crystal & space group & method & result \\
\hline
Lu$_4$P$_3$Bi & Pm$\bar{3}$m & SOGGA11 & unit cell volume (8 atoms) 193.8 Å³; volume per atom 24.23 Å³ \\
Mn$_4$CrO$_8$ & Cm & r²SCAN+U & unit cell volume 273.5 Å³; number of formula units Z 2 \\
half-Heusler ScPdSb & F-43m & r²SCAN+rVV10 & unit cell volume (Z = 4) 253.6 Å³ \\
BaPt$_3$Si$_2$ & P6/mmm & r²SCAN & unit cell volume 111.6 Å³; number of formula units Z 1 \\